First-principles data

GaO (Imm2); DFT-HSE06; a-axis length 3.089 Å; b lattice parameter 8.209 Å; length of lattice vector c 4.898 Å; theoretical density 4.585 g/cm^3; mean nearest-neighbour (NN) spacing 1.894 Å
RuB2 on AlN(10-10); r2SCAN with HSE06 band edges (remark: this method failed its lab check); electron injection barrier 1.92 eV; hole injection barrier 3.69 eV
CaMg₂Sb₂ (0001) (P3̄m1)/Al₂Ge₂O₇ (100) (C2/c); r2SCAN+rVV10; ideal work of separation (W_sep) 1.28 J m⁻²; closest atomic contact across the interface 1.92 Å; interface dipole Δ -1.80 eV
3R-CuInO₂; r2SCAN+D3; a-axis length 3.292 Å; length of lattice vector c 17.301 Å [measured: a = 3.292, c = 17.388 Å (delafossite)]